DFT-PBEsol predicts that NaH2AlCO5 (Imma) has a unit cell volume (40 atoms) of 387.3 Å³ and a volume per atom of 9.681 Å³.
MACE-MPA-0 (machine-learned potential) gives TaVO5 (#6) a conventional cell volume (Z = 1) of 92.45 Å³.
SevenNet-l3i5 (machine-learned potential) predicts that Pb2Sc2Te5 (#8) has a unit cell volume of 605.9 Å³ and a number of formula units Z of 2.
DFT-r2SCAN gives Sr2ZrGeO6 (#148) a volume of the unit cell (hexagonal axes) of 372.6 Å³ and a number of atoms in the cell of 30.